Calculated properties

[SevenNet-0+D3(BJ) (machine-learned potential)] orthorhombic Ta2O5 (space group Cmmm): unit cell volume = 196.1 Å³, number of formula units Z = 2, volume per atom = 14.01 Å³
[r2SCAN+rVV10] cubic SrLa3InSe3 (space group Pm-3m): unit cell volume (Z = 1) = 244.7 Å³